First-principles data

## Co2Al5 (space group C2/m)
LDA results
volume of the conventional unit cell: 184.4 Å³
number of formula units Z: 2

## PrNiAs2 (space group P4/nmm)
r²SCAN results
volume of the conventional unit cell (8 atoms): 158.9 Å³
volume per atom: 19.86 Å³

## trigonal CaBeSSe (space group P3m1)
WC results
volume of the conventional unit cell: 90.56 Å³
number of atoms in the cell: 4
volume per atom: 22.64 Å³

## TiS2 (space group Pa-3)
r2SCAN+D3(BJ) results
volume of the conventional unit cell (12 atoms): 212.6 Å³

## orthorhombic ZnMg5Cd2Te8 (space group Amm2)
HSE results
volume of the conventional unit cell: 1070 Å³
number of atoms in the cell: 32

## orthorhombic ordered Hf0.5Ti0.5Si2 (space group Amm2)
GGA-PBE results
volume of the conventional unit cell: 184.6 Å³
number of atoms in the cell: 12

## monoclinic Cr2InBS6 (space group P2_1/c)
r2SCAN+rVV10 results
volume of the conventional unit cell: 708.4 Å³
number of formula units Z: 4
volume per atom: 17.71 Å³

## monoclinic V2ZnCoO7 (space group C2)
PBE+U results
volume of the conventional unit cell: 616.0 Å³
number of formula units Z: 4

## monoclinic W2Al2O7 (space group C2/m)
PET-OMat-S (machine-learned potential) results
remark: doubtful: it relaxed to a cell whose proportions differ from the given one's by over 8%
volume of the conventional unit cell: 263.4 Å³
number of formula units Z: 2
volume per atom: 11.97 Å³

## AuRhGe2S6 (space group Pbcn)
r2SCAN+rVV10 results
volume of the conventional unit cell: 796.0 Å³
number of formula units Z: 4

## orthorhombic cadmium orthostannate
vdW-DF2 results
volume of the conventional unit cell: 195.9 Å³
number of atoms in the cell: 14

## tetragonal ordered Ta1.5Nb1.5In (space group I4mm)
HISS results
volume of the conventional unit cell: 297.1 Å³
number of atoms in the cell: 16

## RbKCdH4 (space group Cmcm)
r²SCAN results
volume of the conventional unit cell (28 atoms): 571.2 Å³
volume per atom: 20.40 Å³

## Tl2Cu2ZrSe4 (space group C2/m)
HSE results
volume of the conventional unit cell (Z = 2): 428.4 Å³
volume per atom: 23.80 Å³

## tetragonal NbHfBa2O6 (space group P4/mmm)
MACE-MPA-0 (machine-learned potential) results
volume of the conventional unit cell (Z = 1): 146.3 Å³

## Ba16AuZr3O24 (space group P-1)
r2SCAN0 results
volume of the conventional unit cell (Z = 1): 795.1 Å³

## cubic SrHfO3 (space group Pm-3m)
LAK results
volume of the conventional unit cell (5 atoms): 70.38 Å³
volume per atom: 14.08 Å³

## orthorhombic Pb3TlS4 (space group Cmmm)
r²SCAN results
volume of the conventional unit cell: 419.4 Å³
number of atoms in the cell: 16

## monoclinic InAlB4SbAs5 (space group Cm)
PET-OMAD-S (machine-learned potential) results
volume of the conventional unit cell (Z = 2): 423.9 Å³

## cubic Al2CuNi (space group Fm-3m)
r²SCAN results
volume of the conventional unit cell: 196.0 Å³
number of formula units Z: 4
volume per atom: 12.25 Å³

## rhombohedral Sn7SSe5Te (space group R3m)
PET-OMat-S (machine-learned potential) results
volume of the conventional unit cell (hexagonal axes): 1183 Å³
number of formula units Z: 3

## monoclinic Sn2Zn2CdMgO8 (space group C2/m)
GGA-PBEsol results
volume of the conventional unit cell: 336.7 Å³
number of formula units Z: 2

## tetragonal Pb6Ru4Y (space group I-42m)
PET-OMat-S (machine-learned potential) results
volume of the conventional unit cell: 511.8 Å³
number of formula units Z: 2

## monoclinic SbSeCl (space group C2)
PET-OMAD-S+D3(BJ) (machine-learned potential) results
volume of the conventional unit cell: 628.0 Å³
number of formula units Z: 8

## TiO2 (space group C2/m)
r²SCAN results
volume of the conventional unit cell: 197.3 Å³
number of formula units Z: 6

## InGaAl2BAs5 (space group Cm)
GGA-PBEsol results
volume of the conventional unit cell (Z = 2): 433.9 Å³
volume per atom: 21.70 Å³

## tetragonal Ba2Cs2AsSb (space group P4mm)
GGA-PBEsol results
volume of the conventional unit cell: 280.6 Å³
number of formula units Z: 1

## rhombohedral CdK2Rb2As2 (space group R-3m)
r2SCAN+rVV10 results
volume of the conventional unit cell (hexagonal axes, 21 atoms): 834.1 Å³

## C4H9PO4Se (space group Pc)
rVV10 results
volume of the conventional unit cell: 425.7 Å³
number of atoms in the cell: 38

## L10 NiCu (space group P4/mmm)
r²SCAN results
volume of the conventional unit cell (Z = 1): 21.72 Å³

## trigonal Zn2CdMg3O6 (space group P3m1)
GGA-PBEsol results
volume of the conventional unit cell (12 atoms): 150.0 Å³

## orthorhombic Ga2MnMgN4 (space group Pmn2_1)
r²SCAN results
volume of the conventional unit cell (Z = 2): 185.9 Å³
volume per atom: 11.62 Å³